Simulation summary

V$_{7}$Ti$_{6}$ (#166)
functional: r2SCAN
unscreened Drude plasma energy: 2.36 eV
minimum unscreened plasma energy over polarizations: 1.60 eV
energy of the lowest plasmon mode: 10.56 eV
Q$_{LSP}$ (−ε′/ε″) at 633 nm: 0.05
solar absorptance α$_{s}$ (opaque): 35 %
visible transmittance T$_{vis}$ at a film thickness of 10 nm: 13 %

CoZnRb$_{3}$Cs$_{3}$O$_{5}$ (#8)
functional: r2SCAN+U
magnetic moment per atom: 0.23 μB/atom

amorphous AlSiMgO$_{x}$ (Al:Si:Mg = 57:23:20)
functional: r2SCAN+rVV10
remark: a learned potential made the glass
harmonic specific heat at 100 K: 0.248 J/g·K
harmonic specific heat at 150 K: 0.422 J/g·K
harmonic specific heat at 200 K: 0.571 J/g·K
harmonic specific heat at 250 K: 0.694 J/g·K
harmonic specific heat at 300 K: 0.792 J/g·K
harmonic specific heat at 400 K: 0.930 J/g·K

NbLaSr$_{2}$N$_{4}$ (#31)
functional: r2SCAN
frequency of the strongest Raman-active phonon: 380 cm-1
area % of the strongest Raman peak: 11
Raman scattering efficiency of the most intense mode: 210 ×10⁻⁹ per cm per sr
total Raman scattering efficiency S: 2000 ×10⁻⁹ per cm per sr
average high-frequency dielectric constant ε$_{∞}$: 5.54

SrC$_{6}$ (#194)
functional: r2SCAN
free-carrier plasma frequency: 5.76 eV
root-mean-square Fermi velocity: 7.96 ×10⁵ m/s
ρ$_{0λ}$ product: 12.3 ×10⁻¹⁶ Ω m²
smallest principal plasma frequency: 3.05 eV
maximum plasma frequency: 6.71 eV
resistivity–mean free path product along the best axis: 9.22 ×10⁻¹⁶ Ω m²

nickel(IV) oxide (NiO$_{2}$) (#58)
functional: r2SCAN+U
maximum magnetic moment on an individual atom: 1.66 Bohr magnetons
volume magnetization μ$_{0M}$: 0.00 T
energy of the lowest non-ferromagnetic order relative to the ferromagnetic state: -22 meV per magnetic atom

TlAgNpCl6 (P-31c)
functional: r2SCAN+U
Np-site μ$_{spin}$ magnitude (incl. SOC): 2.74 Bohr magnetons
net spin moment μ$_{S}$ from a spin-orbit calculation: 2.87 μB per formula unit

TiHfZnMgN$_{4}$ (#10), +2.4% (001) biaxial strain
functional: PBEsol
frequency of the lowest Γ-point optical mode (negative values denote imaginary frequencies): -228.3 cm-1